According to DFT-r2SCAN, Au2Ge2Np in C2/m has a total magnetic moment per formula unit of 0.00 μB. At the DFT-PBEsol level, Ge5N8Sr2 in Pmn21 shows a total magnetic moment per formula unit of 0.00 μB. According to DFT-r2SCAN, CTa2Zn in P63/mmc has a total magnetic moment per formula unit of 0.00 μB. According to DFT-HSE06, Ba2SrFeS6 in I4/m (remark: another spin order may be lower) has a total magnetic moment per formula unit of 4.0 μB.